Simulation summary

Calculations on tetragonal LiNbO3 [P4/mbm] with SevenNet-l3i5 (machine-learned potential) yield a unit cell volume (Z = 2) of 118.5 Å³.
With r2SCAN+rVV10, we obtain for orthorhombic TaICl3 [Immm] a unit cell volume (Z = 4) of 559.0 Å³ and a volume per atom of 27.95 Å³.